Simulation summary

With rVV10, we obtain for monoclinic Sn2S2SeTe in Cm, monoclinic a unit cell volume of 646.4 Å³ and a number of formula units Z of 4. Calculations on monoclinic W3Si2O12 in C2/c, monoclinic with r²SCAN+U yield a unit cell volume of 1076 Å³ and a number of atoms in the cell of 68. Calculations on trigonal titania (TiO2) in P3_121, trigonal with Buckingham (force field) yield a volume of the unit cell of 192.7 Å³, a number of atoms in the cell of 9 and a volume per atom of 21.41 Å³. With r²SCAN+rVV10, we obtain for orthorhombic Hf3Rh6Zn2Ga in Immm, orthorhombic a volume of the conventional unit cell of 359.9 Å³ and a number of atoms in the cell of 24. With DFT-r2SCAN, we obtain for cubic MgNi2Al in Fm-3m, cubic a cell volume (16 atoms) of 200.2 Å³ and a volume per atom of 12.51 Å³. With DFT-r2SCAN, we obtain for tetragonal Ba2WPN5 in P4/nmm, tetragonal a unit cell volume (18 atoms) of 272.7 Å³. Calculations on monoclinic ordered Mg0.5Zn0.5Si0.5Ge0.5O3 in Cm, monoclinic with DFT-PBEsol yield a cell volume V (20 atoms) of 175.6 Å³. With r²SCAN+U+rVV10, we obtain for K2MnCl4 in P21/m a unit cell volume (Z = 2) of 401.7 Å³. Calculations on orthorhombic W3Mo2 in Fmmm, orthorhombic with PET-MAD-S 1.6 (machine-learned potential) yield a conventional cell volume of 318.0 Å³ and a number of formula units Z of 4. With DFT-PBEsol, we obtain for monoclinic Si2GeN4 in P2_1/m, monoclinic a cell volume (Z = 2) of 155.2 Å³. With r²SCAN+rVV10, we obtain for rhombohedral LaNiCuGa in R3m, rhombohedral a unit cell volume (hexagonal axes) of 223.9 Å³, a number of formula units Z of 3 and a volume per atom of 18.66 Å³. With r²SCAN+rVV10, we obtain for monoclinic In6Se3S2 in P2_1/m, monoclinic a cell volume (22 atoms) of 629.9 Å³ and a volume per atom of 28.63 Å³. Calculations on monoclinic potassium germyl (KGeH3) in P2_1/m, monoclinic with r²SCAN+rVV10 yield a conventional cell volume of 161.5 Å³, a number of atoms in the cell of 10 and a volume per atom of 16.15 Å³. With DFT-r2SCAN, we obtain for tetragonal tripotassium vanadate (K3VO4) in I-42m, tetragonal a cell volume of 321.6 Å³ and a number of atoms in the cell of 16. With DFT-PBE, we obtain for MnAuSb in F-43m a volume of the unit cell of 267.2 Å³ and a number of atoms in the cell of 12. Calculations on tetragonal NiCrAsO6 in P4_2nm, tetragonal with r²SCAN+U yield a conventional cell volume (Z = 2) of 168.1 Å³ and a volume per atom of 9.340 Å³. Calculations on tetragonal barium monoxide (BaO) in P4/nmm, tetragonal with r²SCAN+D3(BJ) yield a unit cell volume (Z = 2) of 79.71 Å³. Calculations on tetragonal In2BiSe in I4_1/amd, tetragonal with r²SCAN+rVV10 yield a volume of the conventional unit cell of 437.8 Å³ and a number of formula units Z of 4. With DFT-r2SCAN, we obtain for Sc8As4Se3 in C2/m a cell volume V of 639.6 Å³ and a number of formula units Z of 2. Calculations on trigonal Ti6In2N in P-3m1, trigonal with r²SCAN+D3(BJ)-ATM yield a conventional cell volume (9 atoms) of 144.3 Å³ and a volume per atom of 16.03 Å³. With DFT-PBEsol, we obtain for trigonal PdAg2F6 in P-31m, trigonal a unit cell volume of 125.8 Å³ and a number of atoms in the cell of 9. Calculations on Cr2TiTe4 in C2/m with r²SCAN+rVV10 yield a cell volume V of 349.0 Å³, a number of formula units Z of 2 and a volume per atom of 24.93 Å³. Calculations on cubic Ba2LaFeO6 in Fm-3m, cubic with r²SCAN+U yield a unit-cell volume of 594.0 Å³ and a number of formula units Z of 4. With DFT-r2SCAN, we obtain for NbRhSn in F-43m a unit-cell volume of 234.4 Å³, a number of atoms in the cell of 12 and a volume per atom of 19.53 Å³.